Computed values

1. Rb2NbI2Cl4 [Fmmm]: r²SCAN+rVV10 average Bader volume per Rb atom 29.3 Å3, average Bader volume per Nb atom 13.0 Å3, average Bader volume per I atom 45.9 Å3, average Bader volume per Cl atom 32.6 Å3